DFT results

compound  symmetry  functional  result
NaBr  Pm-3m  PET-MAD-S 1.6 (machine-learned potential)  unit cell volume (2 atoms) 50.08 Å³; volume per atom 25.04 Å³
AgIO3  Pca21  PBE0  conventional cell volume (40 atoms) 657.2 Å³
Zr2Ni12Si7  P-3  DFT-PBEsol  conventional cell volume 254.2 Å³; number of formula units Z 1
HfZrO₂Se₂  P4mm, tetragonal  DFT-r2SCAN  volume of the unit cell 105.7 Å³; number of atoms in the cell 6; volume per atom 17.62 Å³
CaYCuSe₃  Cmcm, orthorhombic  PET-OMat-S (machine-learned potential)  unit-cell volume (Z = 4) 562.4 Å³
hafnium germanate (HfGeO₄)  Cmmm, orthorhombic  rMS-RPBEl  volume of the unit cell (Z = 2) 133.8 Å³
Rb₈Pt₂As₃P  Cm, monoclinic  DFT-r2SCAN  unit cell volume 1109 Å³; number of atoms in the cell 28
zinc-blende SiGe  F-43m  DFT-PBEsol  unit cell volume 169.9 Å³; number of formula units Z 4
MoGeSi  I4mm  DFT-PBE  cell volume V 86.78 Å³; number of formula units Z 2
In₈Se₅S₃  Cm, monoclinic  r2SCAN+D3(BJ)  unit cell volume (32 atoms) 913.2 Å³; volume per atom 28.54 Å³
Ti₂TaMo₃  Pm, monoclinic  PET-OMat-S (machine-learned potential)  unit cell volume 97.97 Å³; number of atoms in the cell 6
MnAg₅  Cmmm, orthorhombic  DFT-r2SCAN  unit-cell volume (12 atoms) 204.9 Å³
CsAsI4  Cmcm  DFT-PBE  volume of the conventional unit cell (24 atoms) 1165 Å³
PbTiSe2  R-3m  DFT-r2SCAN  cell volume V (hexagonal axes) 302.4 Å³; number of atoms in the cell 12
Ra₃SbN  Pm3̄m, cubic  r2SCAN+rVV10  unit cell volume 181.1 Å³; number of formula units Z 1
AuInSn  P4₂/mmc, tetragonal  DFT-r2SCAN  volume of the conventional unit cell (6 atoms) 146.5 Å³
CaIn2P2  R-3m  PET-OMat-S (machine-learned potential)  unit cell volume (hexagonal axes) 379.3 Å³; number of atoms in the cell 15
CsSmMnSe₃  Cmcm, orthorhombic  DFT-r2SCAN  unit-cell volume (24 atoms) 770.2 Å³
PbNiPdO₄  Imma, orthorhombic  r2SCAN+U  volume of the unit cell 363.4 Å³; number of atoms in the cell 28
CaAlGeH  P3m1, trigonal  DFT-HSE06  unit-cell volume 71.12 Å³; number of atoms in the cell 4; volume per atom 17.78 Å³
Cu₂V₂Te₃  P6₃/mmc, hexagonal  DFT-r2SCAN  unit cell volume 299.9 Å³; number of formula units Z 2
HfAgGa  P6̄m2, hexagonal  DFT-r2SCAN  cell volume V (Z = 1) 53.43 Å³
Co4CuAl5  C2/m  DFT-r2SCAN  unit-cell volume 231.3 Å³; number of formula units Z 2
Ba₂SbAs₃P₂  P1, triclinic  DFT-HSE06  volume of the conventional unit cell 225.7 Å³; number of atoms in the cell 8; volume per atom 28.21 Å³
rock-salt scandium phosphide  -  DFT-r2SCAN  cell volume (Z = 4) 150.4 Å³
Y₂ScInGa₂N₆  Cm, monoclinic  DFT-PBEsol  conventional cell volume 289.6 Å³; number of atoms in the cell 24
Zr2PdN  R-3m  r2SCAN+rVV10  unit cell volume (hexagonal axes) 188.0 Å³; number of atoms in the cell 12
tetrapalladium sulfide (Pd₄S)  P4̄2₁c, tetragonal  HISS  unit cell volume (Z = 2) 148.3 Å³
IrNiZn₆  Pmm2, orthorhombic  r2SCAN+rVV10  unit cell volume 104.1 Å³; number of atoms in the cell 8
LiNbO3-type zinc metastannate  R3c, rhombohedral  DFT (LDA)  unit-cell volume (hexagonal axes, 30 atoms) 327.8 Å³; volume per atom 10.93 Å³
Ti₂MoFe  P4/mmm, tetragonal  DFT-r2SCAN  unit cell volume (Z = 1) 56.93 Å³; volume per atom 14.23 Å³
Cu₂InBO₄  I4̄, tetragonal  DFT-PBEsol  unit-cell volume (16 atoms) 169.2 Å³; volume per atom 10.57 Å³